* CdSb-type zinc monoantimonide: r2SCAN+rVV10 average Bader charge of Zn 0.30 e, average Bader charge of Sb -0.30 e
* KSr4(BO3)3 (space group Ama2): DFT (r2SCAN) formation energy relative to the convex hull 0.0 meV/atom, atomization energy per atom 6.06 eV atom⁻¹, theoretical density 4.13 g/cm³; vs experimental value: density 4.143 g/cm³ (powder, X-ray density, X-ray diffraction)
* Zn2Ga2Sn2Sb5P (space group C2): DFT (r2SCAN) lowest optical-branch frequency at the BZ center (negative for an imaginary mode) 44.27 cm-1
* CrSiSe3 (space group R-3): r2SCAN+rVV10 ratio of bulk to shear moduli (K/G) 1.67, longitudinal acoustic velocity 3.74 km/s, transverse acoustic velocity 2.16 km/s, average sound velocity 2.40 km/s, Debye temperature T_D 255 K, lower limit of lattice thermal conductivity 0.57 W/m-K